Calculated properties

With r2SCAN, we obtain for InAlO2 in R-3m an isochoric heat capacity (50 K) of 10.4 J/(mol K), an isochoric heat capacity (100 K) of 26.8 J/(mol K), an isochoric heat capacity (200 K) of 56.8 J/(mol K), an isochoric heat capacity (298 K) of 74.4 J/(mol K), an isochoric heat capacity (600 K) of 92.0 J/(mol K) and an isochoric heat capacity (1000 K) of 96.8 J/(mol K).
Calculations on cubic Hf3Al in Pm-3m, No. 221 with r2SCAN yield an energy above hull of 16 meV/atom, a cohesive energy of 5.91 eV/atom, a states at Fermi level of 0.80 per eV per atom, an unenhanced Sommerfeld coefficient of 7.56 mJ/(mol K²), a density of 11.58 g/cm³ and a formation energy with spin-orbit coupling of -0.241 eV/atom.
Calculations on cubic Fr2LiEuI6 in Fm-3m, No. 225 with r²SCAN+rVV10 yield an energy above hull of 2 meV/atom, a states at Fermi level of 0.66 per eV per atom, an unenhanced Sommerfeld coefficient of 15.6 mJ/(mol K²), a density of 5.26 g/cm³ and a formation energy with spin-orbit coupling of -1.550 eV/atom.
With PBEsol+DMFT, we obtain for hexagonal NbAg2 in P6/mmm, No. 191 (+1.12% shear strain between [0001] and [1-100]) an electronic heat capacity coefficient γ of 2.403 mJ/(mol K²).
With r2SCAN, we obtain for PdPtAu14 in Amm2 an energy above hull of 16 meV/atom, a cohesive energy of 3.61 eV/atom, a states at Fermi level of 0.30 per eV per atom, an unenhanced Sommerfeld coefficient of 11.2 mJ/(mol K²), a density of 18.43 g/cm³ and a formation energy with spin-orbit coupling of -0.010 eV/atom.
Calculations on orthorhombic Ti2WPd3Ge3 in Amm2, No. 38 with PBEsol+DMFT yield an electronic heat capacity coefficient γ of 18.225 mJ/(mol K²).
With r²SCAN+rVV10, we obtain for monoclinic CuZn(OH)3Cl in P21/m, No. 11 an isochoric heat capacity (50 K) of 28.8 J/(mol K), an isochoric heat capacity (100 K) of 64.8 J/(mol K), an isochoric heat capacity (200 K) of 114.3 J/(mol K), an isochoric heat capacity (298 K) of 144.0 J/(mol K), an isochoric heat capacity (600 K) of 180.9 J/(mol K) and an isochoric heat capacity (1000 K) of 195.3 J/(mol K).
With r²SCAN+U, we obtain for CaFeTi(PO4)3 in R3c an isochoric heat capacity (50 K) of 43 J/(mol K), an isochoric heat capacity (100 K) of 119 J/(mol K), an isochoric heat capacity (200 K) of 229 J/(mol K), an isochoric heat capacity (298 K) of 295 J/(mol K), an isochoric heat capacity (600 K) of 389 J/(mol K) and an isochoric heat capacity (1000 K) of 425 J/(mol K).
Calculations on tetragonal YRhSb2 in P4/nmm, No. 129 with r2SCAN yield an energy above hull of 100 meV/atom, a cohesive energy of 4.53 eV/atom, a states at Fermi level of 0.54 per eV per atom, an unenhanced Sommerfeld coefficient of 5.04 mJ/(mol K²), a density of 7.85 g/cm³ and a formation energy with spin-orbit coupling of -0.861 eV/atom.
With r2SCAN, we obtain for cubic MgYAuAg in F-43m, No. 216 a lowest optical phonon at the zone centre (negative if imaginary) of 64.90 cm⁻¹, a mean linear thermal expansion coefficient at 300 K of 16.12 10⁻⁶/K, a mean Grüneisen parameter at 300 K of 2.033, a heat capacity at constant pressure at 300 K of 100.92 J/(mol K) and an entropy at 298.15 K of 177.92 J/(mol K).
Calculations on PtAl with zinc occupying 2 out of 12 aluminum sites with r2SCAN yield a volume change on forming from the elements of -6.09 %, a heat of formation of -1.008 eV/atom and an energy above competing phases of 0.022 eV/atom.
Calculations on cubic Ho2Sn2O7 in Fd-3m, No. 227 (element: Ho) with r²SCAN, harmonic yield a ratio of the lowest phonon gap's upper edge to its lower (1 if there is no gap) by r2SCAN of 1.04, a zero-point energy by r2SCAN of 64.0 meV per atom, a vibrational entropy at 298 K by r2SCAN of 230 J/(mol K), a mean frequency of Ho's vibrations by r2SCAN of 119 cm⁻¹, a mean force constant of Ho by r2SCAN of 181 N/m and a root-mean-square displacement of Ho along one axis at 0 K by r2SCAN of 0.0324 Å.
Calculations on orthorhombic WRh2Ir in Ama2, No. 40 with r2SCAN yield an energy above hull of 0.0 meV/atom, a cohesive energy of 6.81 eV/atom, a states at Fermi level of 0.68 per eV per atom, an unenhanced Sommerfeld coefficient of 6.44 mJ/(mol K²), a density of 17.04 g/cm³ and a formation energy with spin-orbit coupling of -0.316 eV/atom.
With r2SCAN, we obtain for monoclinic Mg3Sc4Se8 in C2/m, No. 12 an energy above hull of 50 meV/atom, a cohesive energy of 4.47 eV/atom, a states at Fermi level of 0.27 per eV per atom, an unenhanced Sommerfeld coefficient of 9.4 mJ/(mol K²) and a density of 4.53 g/cm³.
Calculations on tetragonal ordered Ta0.8Nb0.2Ir in P4/mmm, No. 123 with r2SCAN yield an energy above hull of 8 meV/atom, a cohesive energy of 8.03 eV/atom, a states at Fermi level of 0.70 per eV per atom, an unenhanced Sommerfeld coefficient of 3.32 mJ/(mol K²), a density of 18.64 g/cm³ and a formation energy with spin-orbit coupling of -0.641 eV/atom.
Calculations on Ca2Cu2Ga in C2/c with r2SCAN yield an energy above hull of 12 meV/atom, a cohesive energy of 3.24 eV/atom, a states at Fermi level of 0.57 per eV per atom, an unenhanced Sommerfeld coefficient of 6.65 mJ/(mol K²) and a density of 4.49 g/cm³.